Computed values

Mobile electrons in LiBaPO₄ (lithium barium phosphate) in P31c, trigonal was studied in HSE06+SOC, where its (PF/τ)_max (300 K) equals 3.1 ×10¹⁰ W/(m K² s), its (PF/τ)_max (600 K) equals 8.4 ×10¹⁰ W/(m K² s) and its (PF/τ)_max (900 K) equals 15 ×10¹⁰ W/(m K² s).
Mobile electrons in ZnSnO₂ in C2/m, monoclinic was studied in HSE06+SOC, where its (PF/τ)_max (300 K) equals 5.8 ×10¹⁰ W/(m K² s), its (PF/τ)_max (600 K) equals 13 ×10¹⁰ W/(m K² s) and its (PF/τ)_max (900 K) equals 21 ×10¹⁰ W/(m K² s).
Free holes in In₄As₃P in P4̄3m, cubic was studied in r2SCAN+SOC (remark: The undoped crystal's own electrons and holes change the coefficient by 10 μV/K or more up to 10¹⁸ per cm³ at 600 K and up to 10¹⁹ at 900 K, and the second set's often at heavier doping and lower temperature too. Those values, of which some even have their sign reversed, hang on the gap, and on giving electrons and holes the same relaxation time. r2SCAN usually makes a gap too narrow. HSE06 gives these bands a gap of 0.57 eV), where its (PF/τ)_max (300 K) equals 8.8 ×10¹⁰ W/(m K² s), its (PF/τ)_max (600 K) equals 31 ×10¹⁰ W/(m K² s) and its (PF/τ)_max (900 K) equals 62 ×10¹⁰ W/(m K² s).
Within r2SCAN+SOC, electrons in CaCl2·2H2O in Pbcn is found to have a (PF/τ)_max (300 K) of 2.8 ×10¹⁰ W/(m K² s), a (PF/τ)_max (600 K) of 7.9 ×10¹⁰ W/(m K² s) and a (PF/τ)_max (900 K) of 14 ×10¹⁰ W/(m K² s).
Free holes in Ag₃HfF₇ in Cm, monoclinic was studied in HSE06+SOC (remark: The holes are so heavy that they may hop rather than move in bands, which the calculation assumes), where its (PF/τ)_max (300 K) equals 8.0 ×10¹⁰ W/(m K² s), its (PF/τ)_max (600 K) equals 6.9 ×10¹⁰ W/(m K² s) and its (PF/τ)_max (900 K) equals 5.9 ×10¹⁰ W/(m K² s).
Mobile electrons in In₃(BF₄)F₂ in Cmcm, orthorhombic was studied in r2SCAN+SOC, where its (PF/τ)_max (300 K) equals 10 ×10¹⁰ W/(m K² s), its (PF/τ)_max (600 K) equals 27 ×10¹⁰ W/(m K² s) and its (PF/τ)_max (900 K) equals 44 ×10¹⁰ W/(m K² s).
Mobile electrons in ZnAl₂SeS₃ in P1, triclinic was studied in r2SCAN+SOC, where its maximum PF/τ at 300 K with a Seebeck coefficient of at least 100 μV/K in magnitude equals 5.4 ×10¹⁰ W/(m K² s) and its maximum PF/τ at 600 K with a Seebeck coefficient of at least 100 μV/K in magnitude equals 28 ×10¹⁰ W/(m K² s).
Electrons in KSbF6 in P42/mcm was studied in r2SCAN+SOC, where its (PF/τ)_max (300 K) equals 3.8 ×10¹⁰ W/(m K² s), its (PF/τ)_max (600 K) equals 10 ×10¹⁰ W/(m K² s) and its (PF/τ)_max (900 K) equals 17 ×10¹⁰ W/(m K² s).
Within HSE06+SOC, mobile electrons in NH₄In(HPO₃)₂ in P6₃mc, hexagonal is found to have a maximum PF/τ at 300 K with a Seebeck coefficient of at least 100 μV/K in magnitude of 4.3 ×10¹⁰ W/(m K² s).
Electrons in ScWN3 in P21/m was studied in r2SCAN+SOC, where its (PF/τ)_max (300 K) equals 6.4 ×10¹⁰ W/(m K² s), its (PF/τ)_max (600 K) equals 19 ×10¹⁰ W/(m K² s) and its (PF/τ)_max (900 K) equals 31 ×10¹⁰ W/(m K² s).
Within r2SCAN+SOC, free holes in CuHg₂AlS₄ in I4̄, tetragonal (remark: The undoped crystal's own electrons and holes change the coefficient by 10 μV/K or more up to 10¹⁹ per cm³ at 600 K and up to 10²⁰ at 900 K, and the second set's often at heavier doping and lower temperature too. Those values, of which some even have their sign reversed, hang on the gap, and on giving electrons and holes the same relaxation time. r2SCAN usually makes a gap too narrow. HSE06 gives these bands a gap of 1.33 eV) is found to have a (PF/τ)_max (300 K) of 18 ×10¹⁰ W/(m K² s), a (PF/τ)_max (600 K) of 41 ×10¹⁰ W/(m K² s) and a (PF/τ)_max (900 K) of 49 ×10¹⁰ W/(m K² s).
Within r2SCAN+SOC, free holes in Ag₂SnGeS₄ in Pmn2₁, orthorhombic is found to have a (PF/τ)_max (300 K) of 24 ×10¹⁰ W/(m K² s), a (PF/τ)_max (600 K) of 44 ×10¹⁰ W/(m K² s) and a (PF/τ)_max (900 K) of 54 ×10¹⁰ W/(m K² s).
Mobile electrons in InGa₃As₄ in P4̄3m, cubic was studied in r2SCAN+SOC (remark: The undoped crystal's own electrons and holes change the coefficient by 10 μV/K or more up to 10¹⁸ per cm³ at 900 K, and the second set's often at heavier doping and lower temperature too. Those values hang on the gap, and on giving electrons and holes the same relaxation time. r2SCAN usually makes a gap too narrow. HSE06 gives these bands a gap of 0.89 eV), where its (PF/τ)_max (300 K) equals 0.82 ×10¹⁰ W/(m K² s), its (PF/τ)_max (600 K) equals 5.5 ×10¹⁰ W/(m K² s) and its (PF/τ)_max (900 K) equals 16 ×10¹⁰ W/(m K² s).
Within r2SCAN+SOC, free holes in SrTiSi₂O₇ in Cmcm, orthorhombic is found to have a (PF/τ)_max (300 K) of 15 ×10¹⁰ W/(m K² s), a (PF/τ)_max (600 K) of 26 ×10¹⁰ W/(m K² s) and a (PF/τ)_max (900 K) of 30 ×10¹⁰ W/(m K² s).
Free holes in Ba₃WO₆ (tribarium tungstate) in P1̄, triclinic was studied in HSE06+SOC, where its (PF/τ)_max (300 K) equals 10 ×10¹⁰ W/(m K² s), its (PF/τ)_max (600 K) equals 10 ×10¹⁰ W/(m K² s) and its (PF/τ)_max (900 K) equals 11 ×10¹⁰ W/(m K² s).
Electrons in SnGe(PO4)2 in C2/m was studied in HSE06+SOC, where its maximum PF/τ at 300 K with a Seebeck coefficient of at least 100 μV/K in magnitude equals 18 ×10¹⁰ W/(m K² s).